Computed values

Q: What does PBEsol+DMFT at 600 K with a fixed double counting, paramagnetic give for Ti2Mn2BeZn [C2/m] (double counting: fixed, kelvin: 600)?
A: The theoretical paramagnetic-phase band gap from dynamical mean-field theory is 0.0 eV, the DMFT mass renormalization is 1.8, the DMFT-calculated electronic heat capacity coefficient per f.u. is 31.3 mJ/(mol K²), the largest long-lived local moment along one axis in paramagnetic DMFT is 1.1 Bohr magnetons and the largest equal-time local moment along one axis in DMFT is 2.39 Bohr magnetons.

Task: estimate the PBEsol+DMFT at 600 K with a fixed double counting, paramagnetic result for NiPd2Cu [P4/nmm] (double counting: fixed, kelvin: 600).
Answer: theoretical paramagnetic-phase band gap from dynamical mean-field theory 0.0 eV, DMFT mass renormalization 2.2, DMFT-calculated electronic heat capacity coefficient per f.u. 38.9 mJ/(mol K²), largest long-lived local moment along one axis in paramagnetic DMFT 0.7 Bohr magnetons and largest equal-time local moment along one axis in DMFT 1.05 Bohr magnetons

Q: What does PBEsol+DMFT at 600 K with a fixed double counting, paramagnetic give for ScNi5 [F-43m] (double counting: fixed, kelvin: 600)?
A: The theoretical paramagnetic-phase band gap from dynamical mean-field theory is 0.0 eV, the DMFT mass renormalization is 1.7, the DMFT-calculated electronic heat capacity coefficient per f.u. is 33.1 mJ/(mol K²), the largest long-lived local moment along one axis in paramagnetic DMFT is 0.4 Bohr magnetons and the largest equal-time local moment along one axis in DMFT is 1.03 Bohr magnetons.

Task: estimate the PBEsol+DMFT at 1200 K with a fixed double counting, paramagnetic result for MnCoIrSi [F-43m] (double counting: fixed, kelvin: 1200).
Answer: theoretical paramagnetic-phase band gap from dynamical mean-field theory 0.0 eV, largest long-lived local moment along one axis in paramagnetic DMFT 3.4 Bohr magnetons and largest equal-time local moment along one axis in DMFT 3.57 Bohr magnetons

Q: What does PBEsol+DMFT at 600 K with a fixed double counting, paramagnetic give for CoPd2S4 [Fd-3m] (double counting: fixed, kelvin: 600)?
A: The theoretical paramagnetic-phase band gap from dynamical mean-field theory is 0.0 eV, the DMFT mass renormalization is 1.4, the DMFT-calculated electronic heat capacity coefficient per f.u. is 11.4 mJ/(mol K²), the largest long-lived local moment along one axis in paramagnetic DMFT is 0.4 Bohr magnetons and the largest equal-time local moment along one axis in DMFT is 1.60 Bohr magnetons.

Q: What does PBEsol+DMFT at 600 K with a fixed double counting, paramagnetic give for WMnBe [Cmcm] (double counting: fixed, kelvin: 600)?
A: The theoretical paramagnetic-phase band gap from dynamical mean-field theory is 0.0 eV, the DMFT mass renormalization is 1.3, the DMFT-calculated electronic heat capacity coefficient per f.u. is 9.3 mJ/(mol K²), the largest long-lived local moment along one axis in paramagnetic DMFT is 0.5 Bohr magnetons and the largest equal-time local moment along one axis in DMFT is 2.05 Bohr magnetons.

Q: What does PBEsol+DMFT at 600 K, paramagnetic give for MnV2O4 [I4_1/a] (double counting: following, kelvin: 600)?
A: The theoretical paramagnetic-phase band gap from dynamical mean-field theory is 0.8 eV, the largest long-lived local moment along one axis in paramagnetic DMFT is 4.8 Bohr magnetons and the largest equal-time local moment along one axis in DMFT is 4.84 Bohr magnetons.

Task: estimate the PBEsol+DMFT at 600 K with a fixed double counting, paramagnetic result for TiFeAs [P-62m] (double counting: fixed, kelvin: 600).
Answer: theoretical paramagnetic-phase band gap from dynamical mean-field theory 0.0 eV, DMFT mass renormalization 2.9, DMFT-calculated electronic heat capacity coefficient per f.u. 46.0 mJ/(mol K²), largest long-lived local moment along one axis in paramagnetic DMFT 1.2 Bohr magnetons and largest equal-time local moment along one axis in DMFT 1.99 Bohr magnetons